- CsLiPt₃Ga₂ (P-4m2, no. 115): DFT (PBE) conventional cell volume 329.3 Å³, number of formula units Z 2, volume per atom 23.52 Å³
- PbCd3SSe3 (Pmm2): DFT (r2SCAN) unit cell volume 242.8 Å³, number of atoms in the cell 8
- Nb₄CdC₂As (P-6m2, no. 187): DFT (r2SCAN) volume of the conventional unit cell 121.3 Å³, number of atoms in the cell 8, volume per atom 15.16 Å³
- MnCoNi6 (P4/mmm): DFT (PBE) volume of the unit cell (8 atoms) 89.44 Å³, volume per atom 11.18 Å³
- TiPd₃ (Pmmn, no. 59): EAM (force field) cell volume V 126.3 Å³, number of formula units Z 2
- Mg6S2Te3Se (P1): hybrid DFT (HSE06) cell volume (Z = 1) 339.4 Å³
- Cd₂ZnO₃ (Cc, no. 9): DFT (PBEsol) volume of the unit cell 347.4 Å³, number of atoms in the cell 24
- NiTi (P31m, no. 157): PET-OMat-S (machine-learned potential) unit-cell volume 244.1 Å³, number of atoms in the cell 18
- BaGeBr6 (Fm-3m): PET-MAD-S 1.6 (machine-learned potential) unit cell volume (Z = 4) 1430 Å³, volume per atom 44.68 Å³
- ZrRhGa (Pnma, no. 62): DFT (r2SCAN) cell volume V (12 atoms) 203.8 Å³, volume per atom 16.98 Å³
- CsCl-type YAu: DFT (PBE) cell volume V (2 atoms) 46.88 Å³, volume per atom 23.44 Å³
- C₃Ge₂Si (P3m1, no. 156): r²SCAN+rVV10 cell volume 67.96 Å³, number of atoms in the cell 6, volume per atom 11.33 Å³
- In₄NPAs₂ (Amm2, no. 38): GFN1-xTB (tight binding) unit cell volume (Z = 2) 391.5 Å³, volume per atom 24.47 Å³
- stishovite (SiO₂) (P4₂/mnm, no. 136): BKS (force field) unit-cell volume (Z = 2) 45.75 Å³
- Ge₄S₂TeSe (Cm, no. 8): DFT-LDA conventional cell volume 695.7 Å³, number of formula units Z 4
- Au2Cu3 (C2/m): EAM (force field) unit cell volume (Z = 2) 135.1 Å³
- HfZrInC (P-3m1, no. 164): DFT (r2SCAN) conventional cell volume 143.9 Å³, number of formula units Z 2, volume per atom 17.99 Å³
- AuSb₂O₆ (P2₁/c, no. 14): DFT (r2SCAN) unit cell volume 221.9 Å³, number of formula units Z 2, volume per atom 12.33 Å³
- Ru4Ir5 (I4/mmm): GAM unit cell volume 252.3 Å³, number of atoms in the cell 18
- SrCaGd₂O₅ (Cmcm, no. 63): DFT (PBE) volume of the conventional unit cell (36 atoms) 558.0 Å³, volume per atom 15.50 Å³
- ZrSSe (P3m1, no. 156): PBE+D3(BJ) cell volume 68.84 Å³, number of formula units Z 1
- AlInP2 (P-4m2): CHGNet 0.3.0 (machine-learned potential) cell volume V 92.15 Å³, number of formula units Z 1
- Ba₂TiO₃F₂ (P4/nmm, no. 129): DFT (PBEsol) unit cell volume 244.2 Å³, number of formula units Z 2
- ScZrIrAg (F-43m): DFT (r2SCAN) unit cell volume 294.9 Å³, number of atoms in the cell 16
- fluorite-type AuGa₂: PET-OMAD-S (machine-learned potential) unit cell volume (Z = 4) 224.8 Å³
- SnZnS2 (P4/mmm): PET-OMAD-S (machine-learned potential) cell volume 72.95 Å³, number of formula units Z 1, volume per atom 18.24 Å³
- Sc₂CoNiO₆ (P2₁/c, no. 14): DFT (r2SCAN) unit-cell volume (20 atoms) 190.6 Å³
- Ac₄N₂Se₂O (Cm, no. 8): DFT (r2SCAN) cell volume (Z = 2) 520.6 Å³
- PdCu₆Ag (P4/mmm, no. 123): DFT (r2SCAN) unit cell volume 101.1 Å³, number of atoms in the cell 8
- ZnSnPAs (I2₁2₁2₁, no. 24): DFT (PBEsol) volume of the conventional unit cell 377.3 Å³, number of atoms in the cell 16
- YSc₂N₃ (I4/mmm, no. 139): DFT (PBE) unit-cell volume 152.4 Å³, number of formula units Z 2
- Hf5MnCo4 (P4/mmm): hybrid DFT (HSE06) unit cell volume 162.9 Å³, number of formula units Z 1, volume per atom 16.29 Å³